Task: estimate the r²SCAN result for 4H-SiC with an amorphous Ba2Ga2O5 overlayer (remark: a learned potential made the glass).
Answer: insulator density 5.023 g/cm³ and insulator's optical permittivity 3.243

Task: estimate the r²SCAN result for amorphous Hf0.9Si0.1O2 on monolayer WSe2 (remark: a learned potential made the glass; this method failed its lab check).
Answer: insulator density 8.129 g/cm³ and insulator's optical permittivity 3.819

Task: estimate the r²SCAN result for Si with an amorphous Sc2Ti2O7 overlayer (remark: a learned potential made the glass; this method failed its lab check).
Answer: insulator density 3.441 g/cm³ and insulator's optical permittivity 4.305

Task: estimate the r²SCAN result for amorphous Ga0.8Sr0.2O1.4 on 4H-SiC (remark: a learned potential made the glass).
Answer: insulator density 4.686 g/cm³ and insulator's optical permittivity 3.175

Q: What does r²SCAN give for AlGaAs2 with an amorphous Hf0.6Al0.4O1.8 overlayer (remark: a learned potential made the glass; this method failed its lab check)?
A: The insulator density is 6.799 g/cm³ and the insulator's optical permittivity is 3.499.

Q: What does r²SCAN give for amorphous Si0.9Al0.1O1.95 on GaN (remark: a learned potential made the glass)?
A: The insulator density is 2.259 g/cm³ and the insulator's optical permittivity is 2.162.

Task: estimate the r²SCAN result for amorphous Si0.9Ga0.1O1.67N0.19 on 4H-SiC (remark: a learned potential made the glass).
Answer: insulator density 2.428 g/cm³ and insulator's optical permittivity 2.313

Q: What does r²SCAN give for GaN with an amorphous CaTiO3 overlayer (remark: a learned potential made the glass)?
A: The insulator density is 3.185 g/cm³ and the insulator's optical permittivity is 3.722.

Q: What does r²SCAN give for amorphous Sc0.8Zr0.2O1.6 on 4H-SiC (remark: a learned potential made the glass)?
A: The insulator density is 4.00 g/cm³ and the insulator's optical permittivity is 4.21.

Task: estimate the r²SCAN result for 4H-SiC with an amorphous Si0.8Ge0.2O1.71N0.19 overlayer (remark: a learned potential made the glass).
Answer: insulator density 2.567 g/cm³ and insulator's optical permittivity 2.360

Q: What does r²SCAN give for SiGe with an amorphous Y0.9La0.1O1.29N0.14 overlayer (remark: a learned potential made the glass; this method failed its lab check)?
A: The insulator density is 4.965 g/cm³ and the insulator's optical permittivity is 4.044.

Task: estimate the r²SCAN result for 4H-SiC with an amorphous Zr0.8Nb0.2O2.1 overlayer (remark: a learned potential made the glass).
Answer: insulator density 4.962 g/cm³ and insulator's optical permittivity 4.450

Q: What does r²SCAN give for GaN with an amorphous Zr0.9Sc0.1O1.95 overlayer (remark: a learned potential made the glass)?
A: The insulator density is 5.049 g/cm³ and the insulator's optical permittivity is 4.449.

Q: What does r²SCAN give for 4H-SiC with an amorphous Si0.7Ga0.3O1.13N0.48 overlayer (remark: a learned potential made the glass)?
A: The insulator density is 2.935 g/cm³ and the insulator's optical permittivity is 2.753.

Q: What does r²SCAN give for 4H-SiC with an amorphous La0.9Y0.1O1.5 overlayer (remark: a learned potential made the glass)?
A: The insulator density is 5.86 g/cm³ and the insulator's optical permittivity is 4.10.